Computed values

Q: What does GGA-PBE give for PtTi3S8 (space group R-3m, rhombohedral)?
A: The volume of the unit cell (hexagonal axes) is 714.9 Å³ and the number of atoms in the cell is 36.

Q: What does PBE+D3 give for S8N4F8 (space group I-4, tetragonal)?
A: The cell volume is 719.2 Å³ and the number of atoms in the cell is 40.

Q: What does rev-vdW-DF2 give for CI4 (space group Cmc21, orthorhombic)?
A: The unit cell volume (Z = 4) is 773.5 Å³.

Q: What does MACE-MPA-0 (machine-learned potential) give for AgPtPd2O6 (space group Cmmm, orthorhombic)?
A: The conventional cell volume (20 atoms) is 240.3 Å³.